r²SCAN predicts that Sc4Ga3N7 in R-3m, no. 166 has a unit cell volume (hexagonal axes, 42 atoms) of 442.2 Å³ and a volume per atom of 10.53 Å³. r2SCAN+rVV10 predicts that CuAl2SbO6 in P-1, no. 2 has a unit cell volume (80 atoms) of 809.6 Å³. r2SCAN+D3(BJ) predicts that SiAsS in P-1 has a unit cell volume (6 atoms) of 138.6 Å³. HSE06 predicts that InScTi2Ag2 in I4mm has a unit cell volume of 458.0 Å³, a number of atoms in the cell of 24 and a volume per atom of 19.08 Å³.